Compound	Symmetry	System	Functional	Remark	Result
alpha-cadmium diphosphide	-	-	DFT (r2SCAN)	-	formation energy -0.20 eV atom⁻¹
CaGeO3 perovskite	Pnma	La on Ca's site	r2SCAN with HSE06 band edges	further charges may be stable	E(0/+1) - E_VBM 3.86 eV; donor ionization energy (0/+1) 0.02 eV
amorphous Fe59B32Co9	-	-	DFT (r2SCAN)	a learned potential made the glass	density 7.20 g/cm³
cobalt nickel cyclotetraphosphate (NiCoP4O12)	C2/c, monoclinic	at 300 K	r2SCAN+U	-	force from third-order IFCs as % of that from second-order IFCs at classical thermal displacements 13; 4ph percentage of the scattering rate of heat-carrying modes 24